Calculated properties

Formula	Space group	System	Theory	Remark	Binding energy of the complex (isolated defects minus complex) for La$_{Hf}$ (q = -1) + Mg$_{Hf}$ (q = +1) → (La$_{Hf}$-Mg$_{Hf}$) (q = 0) [eV]
HfO2	Pca21	La on Hf's site next to Mg on Hf's site	DFT (r2SCAN)	the host may rearrange around Mg_Hf(+1)	1.23